| formula | space group | functional | remark | result |
|---|---|---|---|---|
| tetragonal Sc$_{4}$TiAu$_{5}$ | #123 | DFT (r2SCAN) | - | plasma energy ħω_p 5.21 eV; rms electron group velocity at E$_{F}$ 5.71 ×10⁵ m/s; ρ$_{0λ}$ product 10.9 ×10⁻¹⁶ Ω m²; minimum plasma frequency 5.00 eV; max. plasma freq. 5.31 eV; resistivity–mean free path product along the best axis 10.4 ×10⁻¹⁶ Ω m² |
| PdH on AlGaAs2(001) | - | r2SCAN with HSE06 band edges | this method failed its lab check | φ$_{Bn}$ 0.98 eV; φ$_{Bp}$ 0.76 eV |